Calculated properties

Compound & Symmetry & Method & Result \\
\hline
LaAgZnAl$_2$ & I-4m2, tetragonal & SOGGA & cell volume V (10 atoms) 201.0 Å³; volume per atom 20.10 Å³ \\
Lu$_2$O$_3$ (lutetium oxide) & R-3c, rhombohedral & r²SCAN & volume of the unit cell (hexagonal axes, Z = 6) 408.0 Å³ \\
InY$_4$Ga$_3$ & P4/mmm, tetragonal & r²SCAN & unit cell volume (8 atoms) 189.6 Å³; volume per atom 23.70 Å³ \\
Li2PrNdTe4 & P2/m & r²SCAN & volume of the unit cell (Z = 2) 501.4 Å³ \\
CrFeNi$_2$ & P4mm, tetragonal & MEAM (force field) & unit-cell volume 45.87 Å³; number of formula units Z 1 \\
SiGeO4 & Pnc2 & r²SCAN & cell volume V (12 atoms) 100.5 Å³ \\
La$_6$AsP$_3$Se$_2$ & C2, monoclinic & PBEsol & unit cell volume 652.3 Å³; number of atoms in the cell 24; volume per atom 27.18 Å³ \\
BaPdZrTe3 & P21/m & r2SCAN+rVV10 & unit cell volume (12 atoms) 351.1 Å³ \\
B11 TiCu & - & PBE & unit cell volume 57.80 Å³; number of atoms in the cell 4 \\
Ni$_2$AsSb & Cm, monoclinic & PBEsol & cell volume V 368.4 Å³; number of formula units Z 6 \\
YTiNO$_2$ & I2$_1$2$_1$2$_1$, orthorhombic & PBEsol & unit cell volume 226.4 Å³; number of atoms in the cell 20 \\
MgCdRh8Zn4Ge2 & I4/mmm & SevenNet-l3i5 (machine-learned potential) & unit cell volume 459.3 Å³; number of formula units Z 2; volume per atom 14.35 Å³ \\
Hg$_2$BO$_3$ & C2, monoclinic & r2SCAN+rVV10 & volume of the conventional unit cell 373.0 Å³; number of atoms in the cell 24 \\
K$_3$BiO$_3$ & P2$_1$3, cubic & r²SCAN & unit cell volume (28 atoms) 588.0 Å³; volume per atom 21.00 Å³ \\
pyrochlore bismuth pyrotitanate & - & r²SCAN & unit cell volume (Z = 8) 1100 Å³ \\
NaLiB$_2$O$_4$ & R3, rhombohedral & r²SCAN & cell volume (hexagonal axes, 72 atoms) 709.2 Å³; volume per atom 9.850 Å³ \\
CaZn$_3$O$_4$ & Cm, monoclinic & SevenNet-l3i5 (machine-learned potential) & volume of the conventional unit cell (16 atoms) 218.6 Å³; volume per atom 13.66 Å³ \\
ThAsSe & P4/nmm & r²SCAN & cell volume V (Z = 2) 146.6 Å³ \\
Tl$_3$PO$_4$ (thallium(I) phosphate) & P6$_3$, hexagonal & r²SCAN & cell volume (Z = 2) 320.4 Å³ \\
VIrPd & P63/mmc & r²SCAN & unit-cell volume 84.25 Å³; number of formula units Z 2 \\
Ti5Pd & P4/mmm & BEEF-vdW & unit-cell volume (6 atoms) 100.9 Å³ \\
NaPtO6I & P312 & MACE-MPA-0 (machine-learned potential) & unit cell volume (9 atoms) 125.4 Å³ \\
MnNiAs & Pnma, orthorhombic & PBE & unit cell volume (12 atoms) 160.2 Å³ \\
ScRu$_2$P$_2$ & I4/mmm, tetragonal & OFR2 & conventional cell volume 146.0 Å³; number of atoms in the cell 10 \\